Computed values

Crystal, Symmetry, System, Method, Peak thermoelectric power factor (PF) for holes at 600 K with a constant relaxation time of 10 fs [μW/(cm K²)], "p-type PF_max (best axis, 600 K, τ = 10 fs) [μW/(cm K²)]", p-type power factor anisotropy at 600 K (best-axis peak over worst-axis value at the same doping)
Mg2CdZnS4, Pmn21, "temperature: 600, bands: hse06, doping: 21", "Boltzmann transport at a constant relaxation time (r2SCAN's bands fitted to HSE06's, with spin-orbit coupling)", 33.4, 38.6, 1.5